Calculated properties

Q: What does DFT (r2SCAN) give for KTe2O6 (space group R-3m)?
A: The formation energy from the elements is -1.27 eV per atom.

Q: What does r2SCAN+rVV10 give for Ni2GaSb (space group P-6m2)?
A: The formation energy from the elements is -0.26 eV per atom.